Simulation summary

1. rhombohedral Li2Pd2Sb [R-3m]: GGA-PBE cell volume (hexagonal axes, Z = 3) 240.8 Å³